DFT results

Task: estimate the GGA-PBEsol result for CsHO (Pnma).
Answer: unit cell volume (12 atoms) 209.9 Å³

Q: What does PET-OMat-S (machine-learned potential) give for AgLiSe (F-43m)?
A: The unit cell volume is 246.7 Å³ and the number of atoms in the cell is 12.

Q: What does PET-MAD-S 1.6 (machine-learned potential) give for WRuGe2 (Fm-3m)?
A: The unit cell volume (16 atoms) is 229.5 Å³ and the volume per atom is 14.34 Å³.

Q: What does r²SCAN give for LaHfIr2Al (I-4m2)?
A: The unit cell volume is 206.1 Å³ and the number of formula units Z is 2.

Q: What does r²SCAN give for Y4Cu3Au (Pmm2)?
A: The unit cell volume (Z = 1) is 177.5 Å³.

Q: What does r²SCAN give for W3PtC2 (P-6m2)?
A: The unit cell volume (6 atoms) is 72.96 Å³ and the volume per atom is 12.16 Å³.

Q: What does SevenNet-l3i5 (machine-learned potential) give for MoCo2Ni (I-4m2)?
A: The unit cell volume is 94.23 Å³ and the number of formula units Z is 2.

Task: estimate the SOGGA11 result for Zr3ScAg4 (I4mm).
Answer: unit cell volume 333.2 Å³ and number of atoms in the cell 16

Task: estimate the r²SCAN result for Bi4Ge5IrO18 (Pm).
Answer: unit cell volume (Z = 1) 417.2 Å³

Q: What does GFN1-xTB (tight binding) give for Ga4NPAs2 (R3m)?
A: The unit cell volume (hexagonal axes) is 499.9 Å³, the number of atoms in the cell is 24 and the volume per atom is 20.83 Å³.

Task: estimate the r2SCAN+rVV10 result for Si3O6S (Cmm2).
Answer: unit cell volume (80 atoms) 1356 Å³

Task: estimate the r²SCAN result for ScNi4Sn (F-43m).
Answer: unit cell volume (24 atoms) 319.7 Å³